Computed values

Li5CdCu4 (Cmmm) by PET-OMat-S (machine-learned potential) => isotropic shear modulus μ (Hill approximation) 19.97 GPa, Young's modulus (Voigt–Reuss–Hill average) 51.34 GPa, Hill-averaged Poisson ratio 0.286, aggregate compressional wave velocity VP 3.793 km s⁻¹, polycrystalline shear wave velocity 2.077 km s⁻¹, Debye temperature ΘD from the average sound velocity 283.4 K
C₁₈H₂₈N₂Si₂ (P-1, no. 2) by r²SCAN+rVV10 => average Bader volume of N 15.7 Å3, average Bader volume of H 7.0 Å3, average Bader volume of Si 4.6 Å3, average Bader volume of C 11.6 Å3
Mn₄Al₃ (C2/m, no. 12) by r2SCAN => Mn 3d PDOS at EF (states/eV/Mn atom) 0.93, Al 3p PDOS at EF (states/eV/Al atom) 0.30
LaAu₂Si₂ (I4/mmm, no. 139) by r2SCAN => resistivity at 300 K with current parallel to a 19 uOhm cm, ρc(300 K) 16 uOhm cm
Sc₂Rh (P4/mmm, no. 123) by r2SCAN => atomic volume 19.4 Å³/atom
NaMoAsS (R3m, no. 160) by r²SCAN+rVV10 => formation enthalpy -0.77 eV per atom
hexagonal zinc indium sulfide (P-3m1, no. 164), evaluated at temperature T = 300 K by r²SCAN+rVV10 => frequency at which the normalised accumulated lattice thermal conductivity for 100 nm crystallites reaches 50% 59 cm-1, frequency at which the normalised accumulated lattice thermal conductivity for 100 nm crystallites reaches 90% 93 cm-1
Ag2HgSnS4 (I-42m) by GW (G0W0@HSE06) => QP weight at the VBM 0.76, quasi-particle pole strength at the conduction band bottom 0.80
C₁₅H₁₆INO₃ (P2₁, no. 4) by HSE06 => calculated VBM–CBM gap 4.98 eV
Ca₃V₂O₈ (calcium orthovanadate) (R-3m, no. 166), electron transport by HSE06 + spin-orbit coupling => Seebeck coefficient (1e+18 cm⁻³ doping, 900 K) -803 uV/K, Seebeck coefficient (1e+19 cm⁻³ doping, 900 K) -604 uV/K, Seebeck coefficient (1e+20 cm⁻³ doping, 900 K) -406 uV/K, Seebeck coefficient (1e+21 cm⁻³ doping, 900 K) -210 uV/K
K₂TlF₃ (C2/m, no. 12) by r2SCAN => average K Bader charge 0.87 e, average Tl Bader charge 0.81 e, average F Bader charge -0.85 e
Li6WO6 (R-3) by r2SCAN => shortest Li–O bond length 1.93 angstrom, shortest W–O bond length 1.93 angstrom
Ba₂CaRuO₆(110) slab (Fm-3m, no. 225), terminated by 2 O, with Ba₂CaRuO₂ beneath by r2SCAN => outward relaxation of surface O atoms relative to the slab center -0.23 angstrom
MgGeTeO₆ (P-31c, no. 163), evaluated at temperature T = 300 K by r2SCAN => median phonon group velocity (heat-carrying modes, minimum-κ direction) 2.2 km s⁻¹, median relaxation time of heat-carrying phonons along the lowest-κ direction 14 ps
Mg₂Zn₃S₃Te₂ (R3m, no. 160), -1% uniaxial strain parallel to [1-100] by PBEsol => lowest zone-centre optic mode frequency (negative when imaginary) 26.83 cm-1
Ni (Fm-3m), +0.5% biaxial strain in the (110) plane by PBEsol => density ρ 9.341 g/cc, mean distance to the closest neighbouring atom 2.439 angstrom, shortest Ni–neighbor distance in the first coordination shell 2.439 angstrom, distance from Ni to its farthest first-shell neighbor 2.460 angstrom, (110) out-of-plane strain -0.354 %; vs experiment: unstrained Ni (fcc, Fm-3m): density = 8.9 g/cm³ (298 K)